Simulation summary

Formula, Space group, System, Theory, Remark, Result
RbMgAuSe2, Cmme, at 300 K, r2SCAN+rVV10, -, v_median of heat carriers along the axis of smallest κ 1.1 km/s; τ_median of heat carriers along the axis of smallest κ 6.1 ps
Ni2SrGe, P6_3/mmc, -, r²SCAN, -, avg. Bader charge (Sr) 1.35 e; avg. Bader charge (Ni) -0.45 e; avg. Bader charge (Ge) -0.45 e
In5Zn3Sr2, P-4m2, -, r²SCAN, -, real part of the relative permittivity at 633 nm -7.7; imaginary dielectric function ε_2(633 nm) 27
Ba4TeAt4, C2/m, -, r2SCAN+rVV10, -, ⟨V_Bader⟩(Ba) 31.6 Å3; ⟨V_Bader⟩(Te) 55.1 Å3; ⟨V_Bader⟩(At) 59.3 Å3
BiScO3–KNbO3 heterointerface on a (001) GdScO3 substrate, -, -, a dielectric-dependent hybrid + spin-orbit coupling, this method failed a lab check: barrier for electrons, conduction band step from BiScO3 to KNbO3 -1.355 eV
Si31.9Mg8O36.7N23.4 glass, -, -, r²SCAN, a learned potential made the glass, formation energy -2.104 eV/atom
Al26.8Si15.8O28.7N28.7 glass, -, -, r2SCAN+rVV10, a learned potential made the glass, ⟨Z*⟩ of Al 2.77 e; ⟨Z*⟩ of N -2.32 e; ⟨Z*⟩ of O -2.00 e; ⟨Z*⟩ of Si 3.13 e
AlGaCa, C2/m, -, r²SCAN, -, second-order elastic constant C44 46.2 GPa; second-order elastic constant C55 30.6 GPa; second-order elastic constant C66 44.2 GPa; second-order elastic constant C15 2.2 GPa; second-order elastic constant C25 13.0 GPa; second-order elastic constant C35 -9.3 GPa